We ran r2SCAN on Au4Pb4Bi3Sb (P-43m) and found that its unit cell volume is 340.1 Å³ and its number of formula units Z is 1.
We ran PBEsol on YScV2Si4S4 (I4mm) and found that its cell volume V is 374.4 Å³ and its number of formula units Z is 2.
When GeSi7 (C2/m) is calculated with AM05, the unit cell volume (16 atoms) is 352.8 Å³.
When MgIn2SnS4 (I-42m) is calculated with r2SCAN, the unit cell volume (16 atoms) is 402.0 Å³.
We ran r2SCAN on Li3HF2 (P3m1) and found that its unit cell volume (6 atoms) is 59.64 Å³.
We ran r2SCAN on LiZnAlS3 (P21) and found that its cell volume V is 472.8 Å³ and its number of atoms in the cell is 24.
We ran PET-OMAD-S (machine-learned potential) on Cs4Bi3SbN4 (Cm) and found that its unit cell volume (24 atoms) is 896.4 Å³.
When MnGe (Pm-3m) is calculated with r²SCAN-L, the cell volume V is 25.07 Å³ and the number of formula units Z is 1.
When Ge2Si5 (C2/m) is calculated with HSE06, the volume of the unit cell (28 atoms) is 583.4 Å³.
We ran HISS on MnAuNiAl (Pmmm) (remark: not the ground state; doubtful: it relaxed to a cell whose proportions differ from the given one's by over 8%) and found that its unit cell volume is 59.24 Å³ and its number of formula units Z is 1.
We ran HSE06 on Sr7Hf(BO3)6 (R-3) and found that its unit-cell volume (hexagonal axes) is 1299 Å³ and its number of atoms in the cell is 96.
We ran EAM (force field) on CoPdNi (P3m1) and found that its unit cell volume (3 atoms) is 37.65 Å³.
When In2GaAs3 (Imm2) is calculated with PET-OMAD-S (machine-learned potential), the unit-cell volume is 315.8 Å³ and the number of formula units Z is 2.
We ran r²SCAN+D3(BJ) on tetragonal CePdAl3 and found that its unit cell volume (Z = 2) is 191.7 Å³ and its volume per atom is 19.17 Å³.
We ran PBEsol on Zr2CAs (R3m) and found that its cell volume (hexagonal axes) is 192.1 Å³, its number of atoms in the cell is 12 and its volume per atom is 16.01 Å³.
When Ca2RuO4 (Cmce) is calculated with SevenNet-0 (machine-learned potential), the unit cell volume (28 atoms) is 358.8 Å³ and the volume per atom is 12.82 Å³.